Simulation summary

Formula, Symmetry, Functional, Result
MgGa12Al6, R-3, r²SCAN, ε_2 at 0.5 eV excluding the intraband (Drude) term 334; ε_2 at 0.75 eV excluding the intraband (Drude) term 162; ε_2 at 1 eV excluding the intraband (Drude) term 96; ε_2 at 1.25 eV excluding the intraband (Drude) term 60; ε_2 at 1.5 eV excluding the intraband (Drude) term 38; ε_2 at 2 eV excluding the intraband (Drude) term 16
La2NiZn5, #63, r²SCAN, ε_2 at 0.5 eV excluding the intraband (Drude) term 106; ε_2 at 0.75 eV excluding the intraband (Drude) term 76; ε_2 at 1 eV excluding the intraband (Drude) term 55; ε_2 at 1.25 eV excluding the intraband (Drude) term 38; ε_2 at 1.5 eV excluding the intraband (Drude) term 23; ε_2 at 2 eV excluding the intraband (Drude) term 17
Ti8CN4, #166, r²SCAN, ε_2 at 0.5 eV excluding the intraband (Drude) term 39; ε_2 at 0.75 eV excluding the intraband (Drude) term 49; ε_2 at 1 eV excluding the intraband (Drude) term 37; ε_2 at 1.25 eV excluding the intraband (Drude) term 25; ε_2 at 1.5 eV excluding the intraband (Drude) term 22; ε_2 at 2 eV excluding the intraband (Drude) term 20
Pt2Ag5, C2/m, r²SCAN, ε_2 at 3 eV excluding the intraband (Drude) term 10; ε_2 at 5 eV excluding the intraband (Drude) term 4.4
W2Fe, #140, r²SCAN, ε_2 at 3 eV excluding the intraband (Drude) term 25; ε_2 at 5 eV excluding the intraband (Drude) term 16
NiAgAs2, #164, r²SCAN, ε_2 at 3 eV excluding the intraband (Drude) term 11; ε_2 at 5 eV excluding the intraband (Drude) term 7.2
CoAuTe4, #12, r²SCAN+rVV10, ε_2 at 3 eV excluding the intraband (Drude) term 13; ε_2 at 5 eV excluding the intraband (Drude) term 5.1
MoIr3Al2, #123, r²SCAN, ε_2 at 3 eV excluding the intraband (Drude) term 19; ε_2 at 5 eV excluding the intraband (Drude) term 9.0
TaNb5Sn2, P-4m2, r²SCAN, ε_2 at 0.5 eV excluding the intraband (Drude) term 84; ε_2 at 0.75 eV excluding the intraband (Drude) term 50; ε_2 at 1 eV excluding the intraband (Drude) term 36; ε_2 at 1.25 eV excluding the intraband (Drude) term 34; ε_2 at 1.5 eV excluding the intraband (Drude) term 29; ε_2 at 2 eV excluding the intraband (Drude) term 25
Ti2TaIr3, #51, r²SCAN, ε_2 at 3 eV excluding the intraband (Drude) term 23; ε_2 at 5 eV excluding the intraband (Drude) term 14
Ca2Au2Zn3, #12, r²SCAN, ε_2 at 3 eV excluding the intraband (Drude) term 5.2; ε_2 at 5 eV excluding the intraband (Drude) term 4.3
Ag3Ga2Al2, #12, r²SCAN, ε_2 at 3 eV excluding the intraband (Drude) term 14; ε_2 at 5 eV excluding the intraband (Drude) term 3.5
Zr5Sb4, #193, r²SCAN, ε_2 at 3 eV excluding the intraband (Drude) term 14; ε_2 at 5 eV excluding the intraband (Drude) term 12
Ni3Pt4Sb, #139, r²SCAN, ε_2 at 3 eV excluding the intraband (Drude) term 15; ε_2 at 5 eV excluding the intraband (Drude) term 6.6
PaN, #225, r²SCAN, ε_2 at 0.5 eV excluding the intraband (Drude) term 13; ε_2 at 0.75 eV excluding the intraband (Drude) term 20; ε_2 at 1 eV excluding the intraband (Drude) term 16; ε_2 at 1.25 eV excluding the intraband (Drude) term 14; ε_2 at 1.5 eV excluding the intraband (Drude) term 14; ε_2 at 2 eV excluding the intraband (Drude) term 13
KZn13, #226, r²SCAN, ε_2 at 3 eV excluding the intraband (Drude) term 18; ε_2 at 5 eV excluding the intraband (Drude) term 3.2
Mg5NiPt4, #123, r²SCAN, ε_2 at 3 eV excluding the intraband (Drude) term 9.7; ε_2 at 5 eV excluding the intraband (Drude) term 4.7
BaCa2PdO5, Immm, r²SCAN, ε_2 at 0.5 eV excluding the intraband (Drude) term 0.03; ε_2 at 0.75 eV excluding the intraband (Drude) term 0.73; ε_2 at 1 eV excluding the intraband (Drude) term 0.67; ε_2 at 1.25 eV excluding the intraband (Drude) term 1.6; ε_2 at 1.5 eV excluding the intraband (Drude) term 5.8; ε_2 at 2 eV excluding the intraband (Drude) term 1.2
CoIrAl2, #123, r²SCAN, ε_2 at 3 eV excluding the intraband (Drude) term 12; ε_2 at 5 eV excluding the intraband (Drude) term 7.2
ScPd3Au4, #71, r²SCAN, ε_2 at 3 eV excluding the intraband (Drude) term 13; ε_2 at 5 eV excluding the intraband (Drude) term 6.3
V2MoPt, #123, r²SCAN, ε_2 at 0.5 eV excluding the intraband (Drude) term 87; ε_2 at 0.75 eV excluding the intraband (Drude) term 49; ε_2 at 1 eV excluding the intraband (Drude) term 38; ε_2 at 1.25 eV excluding the intraband (Drude) term 33; ε_2 at 1.5 eV excluding the intraband (Drude) term 38; ε_2 at 2 eV excluding the intraband (Drude) term 36
V3B3C, #63, r²SCAN, ε_2 at 0.5 eV excluding the intraband (Drude) term 67; ε_2 at 0.75 eV excluding the intraband (Drude) term 50; ε_2 at 1 eV excluding the intraband (Drude) term 34; ε_2 at 1.25 eV excluding the intraband (Drude) term 32; ε_2 at 1.5 eV excluding the intraband (Drude) term 33; ε_2 at 2 eV excluding the intraband (Drude) term 24
Zr5Sn, #189, r²SCAN, ε_2 at 3 eV excluding the intraband (Drude) term 15; ε_2 at 5 eV excluding the intraband (Drude) term 9.8
CrNi2Pt, #123, r²SCAN, ε_2 at 3 eV excluding the intraband (Drude) term 17; ε_2 at 5 eV excluding the intraband (Drude) term 5.8